Simulation summary

At the RPBE against the same mixture level, Sc6FePd2 (P-62m) (compare: mixture) shows a ΔE_RPBE vs. competing-phase mixture of 53 meV per atom.

According to RPBE against the same mixture relaxed again, Co5Ni3Al18 (Cm) (compare: mixture) has a ΔE_RPBE vs. competing-phase mixture of 3 meV per atom.

According to RPBE against the same mixture relaxed again, CuAuGa2Al2 (P4mm) (compare: mixture) has a ΔE_RPBE vs. competing-phase mixture of 31 meV per atom.